Simulation summary

With GFN1-xTB (tight binding), we obtain for zinc-blende GeC (space group F-43m) a unit cell volume (8 atoms) of 99.36 Å³ and a volume per atom of 12.42 Å³.
Calculations on ScInCrF6 (space group No. 5) with r²SCAN+U yield a cell volume of 318.2 Å³, a number of formula units Z of 2 and a volume per atom of 17.68 Å³.